Simulation summary

Calculations on AcInTe2 (R-3m) with r²SCAN+rVV10 shifted to the HSE06 gap yield a refractive index at 589 nm (across c) of 3.56 and a refractive index at 589 nm (along c) of 3.64.
Calculations on CaLi2At4 (C2/m) with r²SCAN+rVV10 shifted to the HSE06 gap yield a refractive index at 589 nm (at 7° from c) of 2.23, a refractive index at 589 nm (along b) of 2.23 and a refractive index at 589 nm (nearly perpendicular to the bc plane) of 2.24.
With r²SCAN+rVV10 shifted to the HSE06 gap, we obtain for CaCuSbTe3 (P21/m) a refractive index at 589 nm (along b) of 4.42, a refractive index at 589 nm (at 10° from a) of 4.58 and a refractive index at 589 nm (at 21° from c) of 5.53.
With r²SCAN+rVV10 shifted to the HSE06 gap, we obtain for CaGeI4 (C2/m) a refractive index at 589 nm (nearly perpendicular to the bc plane) of 2.45, a refractive index at 589 nm (at 6° from c) of 2.50 and a refractive index at 589 nm (along b) of 2.57.
Calculations on PuSrRbCl6 (P-31c) with r²SCAN+rVV10 shifted to the HSE06 gap yield a refractive index at 589 nm (across c) of 1.60 and a refractive index at 589 nm (along c) of 1.57.
With r²SCAN shifted to the HSE06 gap, we obtain for Sm2LaLi3Se6 (C2/m) a refractive index at 589 nm (perpendicular to the ab plane) of 2.58, a refractive index at 589 nm (along a) of 2.71 and a refractive index at 589 nm (along b) of 2.71.
Calculations on Y2DyNa3S6 (C2/m) with r²SCAN shifted to the HSE06 gap yield a refractive index at 589 nm (perpendicular to the ab plane) of 2.22, a refractive index at 589 nm (along b) of 2.35 and a refractive index at 589 nm (along a) of 2.35.
With r²SCAN+U shifted to the HSE06 gap, we obtain for Li4Nb3V3Sb2O16 (Cm) a refractive index at 589 nm (at 44° from a) of 2.16, a refractive index at 589 nm (at 43° from c) of 2.28 and a refractive index at 589 nm (along b) of 2.78.
Calculations on C8H12CdN6O4S2 (P21/c) with r²SCAN+rVV10 shifted to the HSE06 gap yield a refractive index at 589 nm (along b) of 1.65, a refractive index at 589 nm (nearly perpendicular to the ab plane) of 1.87 and a refractive index at 589 nm (at 4° from a) of 1.98.
With r²SCAN+rVV10 shifted to the HSE06 gap, we obtain for NpY2Na3Se6 (C2/m) a refractive index at 589 nm (perpendicular to the ab plane) of 2.34, a refractive index at 589 nm (along a) of 2.76 and a refractive index at 589 nm (along b) of 2.80.
With r²SCAN shifted to the HSE06 gap, we obtain for yttrium scandate (Ibca) a refractive index at 589 nm (along a) of 1.97, a refractive index at 589 nm (along b) of 1.98 and a refractive index at 589 nm (along c) of 1.97.
With r²SCAN shifted to the HSE06 gap, we obtain for Th4Cm3O14 (C2/m) a refractive index at 589 nm (along a) of 2.42, a refractive index at 589 nm (perpendicular to the ab plane) of 2.48 and a refractive index at 589 nm (along b) of 2.57.
Calculations on YLaLi2Te4 (P2/m) with r²SCAN+rVV10 shifted to the HSE06 gap yield a refractive index at 589 nm (perpendicular to the bc plane) of 3.06, a refractive index at 589 nm (along b) of 3.22 and a refractive index at 589 nm (along c) of 3.24.
Calculations on zinc aluminum telluride (P-42m) with r²SCAN+rVV10 shifted to the HSE06 gap yield a refractive index at 589 nm (across c) of 2.99 and a refractive index at 589 nm (along c) of 3.01.
Calculations on PdLi2O3 (C2/m) with r²SCAN shifted to the HSE06 gap yield a refractive index at 589 nm (perpendicular to the ab plane) of 2.46, a refractive index at 589 nm (along b) of 2.63 and a refractive index at 589 nm (along a) of 2.65.
With r²SCAN shifted to the HSE06 gap, we obtain for MgRb4H6 (P4/mnc) a refractive index at 589 nm (across c) of 1.69 and a refractive index at 589 nm (along c) of 1.67.
With r²SCAN shifted to the HSE06 gap, we obtain for ruthenium tetraphosphide (C2/c) a refractive index at 589 nm (along b) of 4.46, a refractive index at 589 nm (at 6° from a) of 4.58 and a refractive index at 589 nm (nearly perpendicular to the ab plane) of 4.94.
Calculations on CuBSeS (Cc) with r²SCAN shifted to the HSE06 gap yield a refractive index at 589 nm (along c) of 2.89, a refractive index at 589 nm (along b) of 2.97 and a refractive index at 589 nm (perpendicular to the bc plane) of 3.02.
With r²SCAN+U shifted to the HSE06 gap, we obtain for Cs3Rb3ZnCoO5 (Cm) a refractive index at 589 nm (at 28° from c) of 1.84, a refractive index at 589 nm (along b) of 1.89 and a refractive index at 589 nm (at 34° from a) of 1.93.
With r²SCAN shifted to the HSE06 gap, we obtain for EuBaLiO3 (Cmcm) a refractive index at 589 nm (along a) of 1.95, a refractive index at 589 nm (along b) of 1.87 and a refractive index at 589 nm (along c) of 1.88.
Calculations on NbRhFeO6 (P42nm) with r²SCAN+U shifted to the HSE06 gap yield a refractive index at 589 nm (across c) of 3.57 and a refractive index at 589 nm (along c) of 3.38.
With r²SCAN shifted to the HSE06 gap, we obtain for AlEu2H7 (C2/c) a refractive index at 589 nm (at 11° from c) of 2.84, a refractive index at 589 nm (along b) of 2.95 and a refractive index at 589 nm (at 37° from a) of 3.38.
Calculations on Ta2NiTe2O10 (P-1) with r²SCAN+U shifted to the HSE06 gap yield a refractive index at 589 nm (at 20° from a) of 2.13, a refractive index at 589 nm (at 42° from c) of 2.23 and a refractive index at 589 nm (at 38° from b) of 2.31.
Calculations on C14H16ClNO2 (P21) with r²SCAN+rVV10 shifted to the HSE06 gap yield a refractive index at 589 nm (at 45° from c) of 1.63, a refractive index at 589 nm (at 37° from a) of 1.76 and a refractive index at 589 nm (along b) of 1.78.
Calculations on ZrMgS3 (P21/m) with r²SCAN shifted to the HSE06 gap yield a refractive index at 589 nm (at 23° from a) of 2.75, a refractive index at 589 nm (at 34° from c) of 3.14 and a refractive index at 589 nm (along b) of 3.18.
With r²SCAN+rVV10 shifted to the HSE06 gap, we obtain for Cs2LiBi (Cmcm) a refractive index at 589 nm (along a) of 3.39, a refractive index at 589 nm (along b) of 4.07 and a refractive index at 589 nm (along c) of 4.00.
Calculations on C16H16ClNO2 (P-1) with r²SCAN+rVV10 shifted to the HSE06 gap yield a refractive index at 589 nm (nearly perpendicular to the ac plane) of 1.62, a refractive index at 589 nm (at 14° from a) of 1.83 and a refractive index at 589 nm (at 12° from c) of 2.08.
With r²SCAN shifted to the HSE06 gap, we obtain for MnSr4N4 (P-1) a refractive index at 589 nm (at 43° from a) of 2.21, a refractive index at 589 nm (at 47° from a) of 2.58 and a refractive index at 589 nm (at 32° from c) of 2.68.
Calculations on ZnFeSi4O10 (P4/ncc) with r²SCAN+U shifted to the HSE06 gap yield a refractive index at 589 nm (across c) of 1.67 and a refractive index at 589 nm (along c) of 1.68.
Calculations on SnMnTl2Se4 (I-42m) with r²SCAN+rVV10 shifted to the HSE06 gap yield a refractive index at 589 nm (across c) of 3.55 and a refractive index at 589 nm (along c) of 3.80.
Calculations on Tc6Rb4S13 (C2/c) with r²SCAN shifted to the HSE06 gap yield a refractive index at 589 nm (at 32° from a) of 3.32, a refractive index at 589 nm (along b) of 3.55 and a refractive index at 589 nm (at 41° from c) of 3.70.
With r²SCAN shifted to the HSE06 gap, we obtain for CdKPO4 (Cmcm) a refractive index at 589 nm (along a) of 1.69, a refractive index at 589 nm (along b) of 1.73 and a refractive index at 589 nm (along c) of 1.71.